Computed values

HfPt₂ (space group I4/mmm, No. 139) | LAK | volume per atom: 18 Å³ per atom
BaZn₃Al (space group I4mm, No. 107) | hybrid DFT (HSE06) | lowest optical phonon frequency at Γ (imaginary shown as negative): 61.93 cm-1
Ta₂Ga₃As (space group Amm2, No. 38) | DFT (r2SCAN) | bulk modulus: 152 GPa
Mg2WMo (space group P4mm) | MACE-MPA-0 (machine-learned potential) | lowest optical phonon frequency at Γ (imaginary shown as negative): 51.32 cm-1
LaPd₄CuSb₂ (space group R3̄m, No. 166) | DFT (r2SCAN) | volume per atom: 19 Å³ per atom
BaHf(AsO4)2 (space group C2/m) | DFT (r2SCAN) | B/G: 1.56 | longitudinal wave speed cL: 4.37 km s⁻¹ | vt: 2.57 km s⁻¹ | average speed of sound: 2.85 km s⁻¹ | Debye temp.: 337 K | minimum lattice thermal conductivity: 0.84 W/(m K)
I-42d CuPN2(100) on Fm-3m K2S(111) | r2SCAN+rVV10 | smallest cross-interface atomic separation: 2.09 Å | interface dipole potential step ΔV: 3.13 eV
Gd2Fe2I (space group P63/mmc) | DFT (r2SCAN) | mass per unit volume: 7.42 g/cm³
Mg₅Se₄S (space group Immm, No. 71), N-on-Se substitution, lattice site 4j, frac. coords. 0.5 0 0.3, grown under conditions where the defect forms most readily | r2SCAN with HSE06 band edges (remark: further charges may be stable) | formation energy (charge +1, Fermi level at VBM): 3.11 eV | formation energy (charge 0, Fermi level at VBM): 2.38 eV | formation energy (charge -1, Fermi level at VBM): 2.56 eV
lithium disulfide (LiS) (space group P6₃/mmc, No. 194) | hybrid DFT (HSE06) | computed lowest direct bandgap: 2.237 eV
ZnNiGe₂O₆ (space group C2/c, No. 15) | r2SCAN+U | E_form: -1.7 eV/atom
zinc-blende GeSi (space group F-43m) | r2SCAN shifted to the HSE06 gap | direct contribution to the absorption coefficient at 589 nm: 0.00 per μm | maximum theoretical PV efficiency for a 0.5-micrometer-thick absorber (direct absorption only): 3.4 %